## NaVO(PO4) [P21/c]
r2SCAN+U results
magnetic moment per formula unit: 0.00 μB

## Ba1 F12 K2 V3 [C2/m]
r2SCAN+U results
magnetic moment per formula unit: 7.00 μB

## Co1 Fe1 Pt2 [P4mm]
PBEsol results
remark: another spin order may be lower
magnetic moment per formula unit: 5.06 μB

## MgInI3 [R-3]
HSE06+D3 results
magnetic moment per formula unit: 0.00 μB